Crystal & Symmetry & System & Functional & FWHM of the defect emission band at room temperature [eV] & HR factor of the defect \\
\hline
Ti3Zn2O8 & #212 & nitrogen dopant on an oxygen site (N_O) & the study of a defect (r²SCAN, along one configuration coordinate) & 0.70 & 18.1 \\